First-principles data

Cr5Ge3 (I4/mcm)
functional: r2SCAN+D3
Cr spin magnetic moment m_s: 2.94 Bohr magnetons

ordered Hf2CuAs0.5P0.5 (Pm)
functional: r²SCAN
reflectivity at 450 nm: 42 %
reflectivity at 550 nm: 40 %
reflectivity at 633 nm: 43 %
reflectivity at 650 nm: 43 %

RhPt3Ga (Cmcm)
functional: r²SCAN
ε_1 at 633 nm: -10
imaginary part of the dielectric function at 633 nm: 32

La2Cu2Si (Cmmm)
functional: r²SCAN
formation energy from the elements: -0.37 eV atom⁻¹

Ba2WS5 (I4mm)
functional: r2SCAN+rVV10
energy above the convex hull: 57 meV/atom
atomisation energy per atom: 5.06 eV atom⁻¹
density: 4.75 g/cm^3
formation energy with SOC: -1.529 eV atom⁻¹

NbCl4 (C2/m)
functional: r2SCAN+rVV10
energy above the convex hull: 0.0 meV/atom
atomisation energy per atom: 4.02 eV atom⁻¹
density: 3.21 g/cm^3
experiment: density 3.2 g/cm³ (monoclinic, 298 K)

BaDy2O4 (Pnma)
functional: r²SCAN
RMS atomic displacement (O, a axis, 298 K): 0.084 Å
b-axis RMS displacement of O at 298 K: 0.075 Å
root-mean-square displacement of oxygen along the c axis at 298 K: 0.083 Å

Mg2Hg2STe3 (Pmm2)
functional: GGA-PBEsol
lowest zone-centre optic mode frequency (negative when imaginary): 21.47 1/cm